crystal & space group & method & result \\
\hline
Bi$_2$Ga$_2$Hf$_3$Ni$_4$Zr & C2, no. 5 & PET-OMat-S (machine-learned potential) & volume of the conventional unit cell 448.4 Å³; number of atoms in the cell 24 \\
Br$_3$ClH$_4$Yb$_4$ & I4mm, no. 107 & DFT-PBEsol & conventional cell volume 433.5 Å³; number of formula units Z 2 \\
In2Al2AsSb3 & Amm2 & DFT-PBEsol & unit cell volume (16 atoms) 483.0 Å³ \\
AlIr$_3$ & P$\bar{3}$m1, no. 164 & DFT-PBE & unit cell volume (Z = 1) 57.20 Å³ \\
Ac$_2$BaF$_6$Se & P$\bar{3}$m1, no. 164 & r2SCANh & volume of the unit cell (10 atoms) 187.5 Å³ \\
Ge$_4$TiV & F222, no. 22 & DFT-PBE & unit cell volume 371.2 Å³; number of formula units Z 4 \\
MoSTe & P3m1, no. 156 & PBE+D3(BJ) & unit cell volume 245.5 Å³; number of atoms in the cell 12 \\
SrNiF4 & I4/mcm & r2SCAN+U & volume of the unit cell 337.4 Å³; number of atoms in the cell 24 \\